Computed values

At the DFT-r2SCAN level, Sc₃CoZn₂ (P4/mmm) shows a modulus of elasticity in shear of 52.0 GPa, a modulus of elasticity of 130 GPa, a ν of 0.25, a calculated density of 5.12 g cm⁻³, a bulk modulus of 86.8 GPa and a universal anisotropy index A^U of 0.77.

At the DFT-r2SCAN level, V6IrGe (Pm-3) (remark: metallic, and in good metals electrons carry most of the heat) shows a Wiedemann–Franz estimate of κ_e at T = 300 K of 7.4 W/mK, a bulk-to-shear modulus ratio of 2.07, a longitudinal sound velocity of 6.45 km/s, a speed of sound (transverse waves) of 3.50 km/s, a mean acoustic wave velocity of 3.90 km/s, a characteristic Debye temperature Θ of 490 K and a κ_L,min of 1.3 W/mK.

At the DFT-PBEsol level, KTlI2 (C2/m) (remark: doubtful: it relaxed to a cell whose proportions differ from the given one's by over 8%) shows a V/N of 42.2 Å^3/atom.

According to DFT-r2SCAN, Sc₄MgCu₂Au (R3̄m) has a V_zz(Mg) of -0.68 ×10²¹ V/m², an EFG asymmetry parameter η at the Mg site of 0.00, a Mg quadrupolar coupling constant C_Q (absolute value) of 3.28 MHz, a highest-frequency Mg NQR line of 0.983 MHz, a V_zz(Cu) of 1.52 ×10²¹ V/m² and an EFG asymmetry parameter η at the Cu site of 0.00.